## CuHf₄Si (P4/mcc, #124)
r²SCAN results
magnitude of e²qQ/h at the Cu site: 16.6 MHz
highest zero-field quadrupole resonance frequency of the Cu nuclei: 8.32 MHz
electric field gradient V_zz at Si: 4.40 ×10²¹ V/m²
η of the EFG at Si: 0.00